DFT results

We ran HSE06 + spin-orbit coupling on free holes in tetragonal Cs2PdI2Cl4 (I4/mmm) and found that its absolute Seebeck coefficient S(T = 300 K) at doping level N = 1e+18 cm⁻³ is 556 μV K⁻¹, its absolute Seebeck coefficient S(T = 300 K) at doping level N = 1e+19 cm⁻³ is 361 μV K⁻¹, its absolute Seebeck coefficient S(T = 300 K) at doping level N = 1e+20 cm⁻³ is 192 μV K⁻¹ and its absolute Seebeck coefficient S(T = 300 K) at doping level N = 1e+21 cm⁻³ is 85 μV K⁻¹.